First-principles data

compound	symmetry	theory	bulk modulus B<sub>0</sub> [GPa]
C<sub>15</sub>H<sub>10</sub>ClNO	No. 2	r²SCAN+rVV10	14
ScTa<sub>3</sub>Fe<sub>7</sub>Ni	No. 156	r2SCAN meta-GGA	172